| formula | symmetry | functional | volume [Å³ per atom] |
|---|---|---|---|
| MnNi$_2$Zn$_2$ | C2/m | r²SCAN | 12.1 |
| Ti$_4$MoNi$_3$ | Pmmm | r²SCAN | 13.9 |
| CrV$_2$Se$_6$ | C2/m | r2SCAN+rVV10 | 20.8 |
| CoNi$_9$Ge$_2$ | P4/mmm | r²SCAN | 10.9 |